DFT results

PBEsol run on Al3P2As (No. 12) finished: frequency of the lowest Γ-point optical mode (negative values denote imaginary frequencies) = 63.26 cm^-1
r2SCAN run on BaPbGeO4 (No. 19) finished: C44 = 33.3 GPa, C55 = 33.5 GPa, C66 = 29.7 GPa